DFT results

## MoWNi6 in P4/mmm, 1 + 1 superlattice
r2SCAN results
calculated E_g: 0.00 eV

## α-Ni2SiO4
r2SCAN+U results
rms vibrational amplitude of Ni in the a direction at 298 K: 0.066 Å
square root of the b-axis mean-square displacement of Ni at 298 K: 0.065 Å
rms displacement of Ni along c at 298 K: 0.064 Å
rms vibrational amplitude of Si in the a direction at 298 K: 0.062 Å
square root of the b-axis mean-square displacement of Si at 298 K: 0.061 Å
rms displacement of Si along c at 298 K: 0.053 Å

## PtSn in Pnma
r2SCAN results
CIELAB lightness: 82
a*: -4
b* value: 3
C*: 4

## AgInCr4S8 thiospinel
r2SCAN results
mean Bader atomic volume of silver: 21.3 Å3
mean Bader atomic volume of indium: 18.8 Å3
mean Bader atomic volume of chromium: 9.9 Å3
mean Bader atomic volume of sulfur: 23.6 Å3

## La(CN2)F in Cmcm, electron transport
r2SCAN + spin-orbit coupling results
S at carrier concentration 1e+18 cm⁻³ and T = 300 K: -486 μV K⁻¹
S at carrier concentration 1e+19 cm⁻³ and T = 300 K: -291 μV K⁻¹
S at carrier concentration 1e+20 cm⁻³ and T = 300 K: -119 μV K⁻¹
S at carrier concentration 1e+21 cm⁻³ and T = 300 K: -32 μV K⁻¹

## skutterudite-type NiSb3
r2SCAN results
mean Bader atomic volume of nickel: 14.2 Å3
mean Bader atomic volume of antimony: 27.4 Å3

## MoFe4Pt in F-43m
r2SCAN results
calculated band gap including spin-orbit coupling: 0.00 eV

## CaSb2Te4 in R-3m
Boltzmann equation in r2SCAN+rVV10 results
proportion of κ_L due to wave-like phonon tunnelling at 300 K (Boltzmann equation, r2SCAN): 6.22 %
lattice thermal conductivity anisotropy ratio κ_max/κ_min at 300 K (BTE, r2SCAN): 3.09
300 K lattice thermal conductivity (LTC) in the lowest-κ direction from r2SCAN Boltzmann transport calculations: 0.87 W/m-K
average phonon broadening relative to mode frequency at 300 K from the BTE with the r2SCAN functional: 1.89 %
isotropic average of the lattice thermal conductivity tensor at 300 K (Boltzmann transport, r2SCAN meta-GGA): 2.07 W/m-K